Computed values

At the HSE06 level, Zr$_{\mathrm{Al}}$–Ti$_{\mathrm{Al}}$ in α-Al$_2$O$_3$ shows a binding energy (positive if they attract) (Fermi level at the valence band's top) of -0.35 eV, a binding energy (positive if they attract) (Fermi level at mid-gap) of 0.11 eV, a binding energy (positive if they attract) (Fermi level at the conduction band's bottom) of 0.69 eV and a binding energy (positive if they attract) (between neutral defects) of 1.22 eV.
According to PBE0, C$_{\mathrm{Si}}$–C$_{\mathrm{Si}}$ in alpha-quartz SiO$_2$ (remark: C_Si–C_Si(0) may not be converged) has a binding energy (positive if they attract) (C_Si(0) + C_Si(0) → C_Si–C_Si(0)) of -0.57 eV.
At the HSE06 level, Mg$_{\mathrm{Si}}$–As$_{\mathrm{Si}}$ in 4H-SiC shows a binding energy (positive if they attract) (Fermi level at the valence band's top) of -0.16 eV, a binding energy (positive if they attract) (Fermi level at mid-gap) of 0.88 eV, a binding energy (positive if they attract) (Fermi level at the conduction band's bottom) of 0.88 eV and a binding energy (positive if they attract) (between neutral defects) of 2.96 eV.
At the HSE06 level, Ti$_{\mathrm{Zr}}$–Ge$_{\mathrm{Zr}}$ in monoclinic ZrO$_2$ (P2$_1$/c) (remark: the host may rearrange around Ge_Zr–Ti_Zr(+2); the host may rearrange around Ti_Zr(+2)) shows a binding energy (positive if they attract) (Fermi level at the host's own trapped hole's level) of 0.26 eV.
At the HSE06 level, Va$_{\mathrm{Si}}$–Va$_{\mathrm{N}}$ in β-Si$_3$N$_4$ (remark: v_Si can rearrange into a lower defect) shows a binding energy (positive if they attract) (Fermi level at the valence band's top) of 2.81 eV, a binding energy (positive if they attract) (Fermi level at mid-gap) of 5.06 eV and a binding energy (positive if they attract) (between neutral defects) of 5.40 eV.
At the r²SCAN level, C on Ga's site next to Ca on Ga's site in wurtzite GaN (P63mc) shows a binding energy (positive if they attract) (C_Ga(+1) + Ca_Ga(0) → C_Ga–Ca_Ga(+1)) of 1.72 eV and a binding energy (positive if they attract) (C_Ga(+1) + Ca_Ga(-1) → C_Ga–Ca_Ga(0)) of 1.57 eV.
According to HSE06, Ge on Si's site next to interstitial Cu in diamond cubic Si (Fd-3m) has a binding energy (positive if they attract) (Fermi level at the valence band's top) of 0.00 eV, a binding energy (positive if they attract) (Fermi level at mid-gap) of 0.00 eV, a binding energy (positive if they attract) (Fermi level at the conduction band's bottom) of -0.01 eV and a binding energy (positive if they attract) (between neutral defects) of -0.01 eV.
According to PBE0, Ge$_{\mathrm{Ga}}$–Al$_{\mathrm{Ga}}$ in β-Ga$_2$O$_3$ (C2/m) has a binding energy (positive if they attract) (Al_Ga(0) + Ge_Ga(+1) → Al_Ga–Ge_Ga(+1)) of 0.01 eV.
According to HSE06, Si on Hf's site next to Ta on Hf's site in HfO2 (Pca21) has a binding energy (positive if they attract) (Fermi level at mid-gap) of 0.35 eV and a binding energy (positive if they attract) (between neutral defects) of 0.13 eV.
At the PBE0 level, Va$_{\mathrm{In}}$–Si$_{\mathrm{In}}$ in bixbyite In$_2$O$_3$ (Ia-3) (remark: the host may rearrange around Si_In–v_In(+1)) shows a binding energy (positive if they attract) (Si_In(+1) + v_In(0) → Si_In–v_In(+1)) of 1.26 eV.